First-principles data

## La2FeO2S2 (space group Ibam, No. 72)
r²SCAN results
cell volume per atom: 19.6 Å^3/atom

## RuGa (space group R-3m, No. 166)
PET-OMAD-S (machine-learned potential) results
polycrystalline P-wave velocity: 5.537 km/s
transverse acoustic velocity vT in polycrystalline form: 2.903 km/s
elastic Debye temperature θD: 407.6 K

## IrPtGeSi (space group Pm, No. 6), Al_Si (next to 2 Ge, 2 Ir and 4 Pt), x_Al = 25%
r2SCAN+rVV10 results
N(E) within ~0.4 eV of EF: 0.212 states/eV per atom

## TiO(OH) (space group Pmn2_1, No. 31)
r2SCAN+U results
cell volume per atom: 8.8 Å^3/atom

## AgTaCl6 (space group R-3, No. 148)
HSE06 results
computed energy gap: 3.07 eV

## Ni3RhH4 (space group Pm-3m, No. 221)
r²SCAN results
cell volume per atom: 6.8 Å^3/atom

## CsSeO2F (space group Cm)
HSE06 results
computed energy gap: 4.22 eV

## CsVN2 (space group Fd-3m, No. 227)
r2SCAN+rVV10 results
cell volume per atom: 17.8 Å^3/atom

## OsBi4Br2 (space group I4/m, No. 87)
PBE results
ρ: 7.65 g/cm³
energy relative to competing phases: 75 meV/atom
cohesive energy: 3.26 eV/atom

## SrTiO3 (space group R-3c, No. 167)
r²SCAN results
ρ: 5.11 g/cm³
cohesive energy: 6.45 eV/atom
experiment: SrTiO3 (Pm-3m): density 5.1 g/cm³ (synthetic, specific gravity)

## MnPdF6 (space group Fm-3m, No. 225)
r2SCAN+U results
E_f: -2.10 eV/atom

## Co2GeSi (space group P2_1, No. 4), -0.8% (100) biaxial strain
PBE results
cell volume per atom: 11.6 Å^3/atom